Calculated properties

Within TM, tetragonal W₂IrNi (P4/mmm) is found to have a cell volume V (4 atoms) of 56.08 Å³ and a volume per atom of 14.02 Å³.